{"compound": "C20H16ClNO", "space_group": "P-1", "method": "r2SCAN+rVV10", "volume of the conventional unit cell [Å³]": 726.2, "number of formula units Z": 2}
{"compound": "tetragonal GaPd2Sc3", "space_group": "P4/mmm, no. 123", "method": "PET-OMat-S (machine-learned potential)", "unit cell volume [Å³]": 111.0, "number of atoms in the cell": 6, "volume per atom [Å³]": 18.49}
{"compound": "ZnCd3S4", "space_group": "Pm-3m", "method": "GGA-PBEsol", "unit-cell volume [Å³]": 151.3, "number of formula units Z": 1}
{"compound": "monoclinic S2SnSr", "space_group": "P2_1/c, no. 14", "method": "PET-OMat-S (machine-learned potential)", "unit cell volume [Å³]": 439.4, "number of formula units Z": 4}
{"compound": "tetragonal Hf5Hg", "space_group": "P4/mmm, no. 123", "method": "LDA", "unit-cell volume (6 atoms) [Å³]": 123.0, "volume per atom [Å³]": 20.51}
{"compound": "monoclinic IrSb2", "space_group": "P2_1/c, no. 14", "method": "r²SCAN", "volume of the unit cell [Å³]": 268.4, "number of atoms in the cell": 12, "volume per atom [Å³]": 22.37}
{"compound": "rhombohedral GeInSbSe4", "space_group": "R3m, no. 160", "method": "rVV10", "conventional cell volume (hexagonal axes, Z = 3) [Å³]": 551.4, "volume per atom [Å³]": 26.26}
{"compound": "monoclinic BaHfP2", "space_group": "C2/m, no. 12", "method": "GGA-PBEsol", "unit cell volume (8 atoms) [Å³]": 188.3, "volume per atom [Å³]": 23.54}
{"compound": "trigonal PPb", "space_group": "P-3m1, no. 164", "method": "optB88-vdW", "cell volume (Z = 2) [Å³]": 101.8}
{"compound": "tetragonal CMoSi", "space_group": "I4mm, no. 107", "method": "r²SCAN", "conventional cell volume [Å³]": 75.11, "number of formula units Z": 2}
{"compound": "hexagonal AlBaInO4", "space_group": "P6_3, no. 173", "method": "r²SCAN", "unit cell volume (42 atoms) [Å³]": 698.5}
{"compound": "hexagonal LaRuZn", "space_group": "P-62m, no. 189", "method": "r²SCAN", "conventional cell volume [Å³]": 180.3, "number of formula units Z": 3}
{"compound": "tetragonal AgCl4Cs2Li", "space_group": "P4mm, no. 99", "method": "PET-OMat-S (machine-learned potential)", "unit cell volume [Å³]": 251.1, "number of formula units Z": 1}
{"compound": "orthorhombic BaO2", "space_group": "Cmcm, no. 63", "method": "GGA-PBEsol", "cell volume [Å³]": 239.0, "number of formula units Z": 4}
{"compound": "rhombohedral H2MoO6Sn", "space_group": "R-3, no. 148", "method": "SevenNet-l3i5 (machine-learned potential)", "cell volume (hexagonal axes, 30 atoms) [Å³]": 279.0}
{"compound": "tetragonal CoMoNi2Si5", "space_group": "I-4m2, no. 119", "method": "r²SCAN", "unit cell volume (18 atoms) [Å³]": 239.3, "volume per atom [Å³]": 13.30}